First-principles data

## hexagonal ZnTe (space group P6_3mc, No. 186)
PET-OMAD-S (machine-learned potential) results
lowest optical phonon at the zone centre (negative if imaginary): 41.48 cm⁻¹
mean linear thermal expansion coefficient at 300 K: 10.16 10⁻⁶/K
thermal expansion coefficient across the c axis at 300 K: 9.591 10⁻⁶/K
thermal expansion coefficient along the c axis at 300 K: 11.29 10⁻⁶/K
mean Grüneisen parameter at 300 K: 1.025
heat capacity at constant pressure at 300 K: 48.52 J/(mol K)
experimental value: ZnTe (F-43m): linear thermal expansion coefficient 8.2 10⁻⁶/K (300 K), linear thermal expansion coefficient 8.3 10⁻⁶/K, heat capacity 11.9 cal/(mol K); ZnTe (zinc blende, F-43m): linear thermal expansion coefficient 8.36 10⁻⁶/K; ZnTe (zincblende, F-43m): Grüneisen parameter 0.07 (low-temperature limit, from thermal expansion)

## Cs3TeS3Cl (space group P63mc), temperature: 300
PET-MAD, anharmonic (SCPH), at 300 K, on a structure that the potential relaxed and DFT didn't results
volume at 300 K by SCPH in a learned potential: 43.67 Å³ per atom
vibrational entropy at 300 K by SCPH in a learned potential: 378.4 J/(mol K)